{"formula": "Zr8FeNi3", "sg": "P422, No. 89", "xc": "PBEsol", "bulk modulus B [GPa]": 128}
{"formula": "rock-salt RbBr", "sg": "Fm-3m", "xc": "revPBE+D3", "bulk modulus B [GPa]": 12, "observed": "bulk modulus 13 GPa (polycrystal, 298 K)"}
{"formula": "YNiCu", "sg": "Pmma, No. 51", "xc": "r2SCAN", "bulk modulus B [GPa]": 96}
{"formula": "Mg2Cu3Si", "sg": "P63/mmc, No. 194", "xc": "r2SCAN", "bulk modulus B [GPa]": 110}
{"formula": "Hf2Ti3Ge4", "sg": "Pnma, No. 62", "xc": "r2SCAN", "bulk modulus B [GPa]": 145}
{"formula": "ZnSnN2", "sg": "P21/c, No. 14", "xc": "SevenNet-0+D3(BJ) (machine-learned potential)", "bulk modulus B [GPa]": 130}
{"formula": "Sr2PdGe2", "sg": "C2/m, No. 12", "xc": "r2SCAN", "bulk modulus B [GPa]": 50}
{"formula": "Mg5Pt4Ag", "sg": "P4/mmm, No. 123", "xc": "r2SCAN", "bulk modulus B [GPa]": 114}
{"formula": "C13H13NO", "sg": "P-1, No. 2", "xc": "r²SCAN+rVV10", "bulk modulus B [GPa]": 13}
{"formula": "TiWCAs", "sg": "P63mc, No. 186", "xc": "PBEsol", "bulk modulus B [GPa]": 216}
{"formula": "TmBi2O4Br", "sg": "P4/mmm, No. 123", "xc": "r2SCAN", "bulk modulus B [GPa]": 77}
{"formula": "Mg14ZrZn", "sg": "P-6m2", "xc": "r2SCAN", "bulk modulus B [GPa]": 45}